First-principles data

r²SCAN run on Hf₄ZnP (I422) finished: absorptive part of the interband relative permittivity at 3 eV = 14, absorptive part of the interband relative permittivity at 5 eV = 9.2
r²SCAN run on PtAgAu (P3m1) finished: Bader partial charge averaged over Pt sites = -0.17 e, Bader partial charge averaged over Ag sites = 0.21 e, Bader partial charge averaged over Au sites = -0.04 e